{"formula": "trigonal ScInAlN3", "sg": "P3m1", "xc": "GGA-PBEsol", "unit cell volume [Å³]": 64.25, "number of formula units Z": 1, "volume per atom [Å³]": 10.71}
{"formula": "PbSnSSe", "sg": "Cm", "xc": "GGA-PBEsol", "unit cell volume (8 atoms) [Å³]": 207.4}
{"formula": "hexagonal PdTiNi2Ge2", "sg": "P-6m2", "xc": "HSE06", "unit cell volume [Å³]": 82.33, "number of formula units Z": 1}
{"formula": "monoclinic In4SeS3", "sg": "Cm", "xc": "MACE-MPA-0+D3(BJ) (machine-learned potential)", "unit-cell volume [Å³]": 447.0, "number of formula units Z": 2}
{"formula": "orthorhombic Al5N2As3", "sg": "Imm2", "xc": "GGA-PBEsol", "conventional cell volume (Z = 2) [Å³]": 335.3}
{"formula": "SiSSe", "sg": "Cmmm", "xc": "r2SCAN+D3(BJ)", "volume of the conventional unit cell [Å³]": 295.9, "number of formula units Z": 4}
{"formula": "orthorhombic AgInBi2", "sg": "Immm", "xc": "GGA-PBE", "volume of the unit cell [Å³]": 229.0, "number of atoms in the cell": 8}
{"formula": "orthorhombic V2Pt3Pd", "sg": "Pmm2", "xc": "OFR2", "volume of the unit cell [Å³]": 84.94, "number of formula units Z": 1}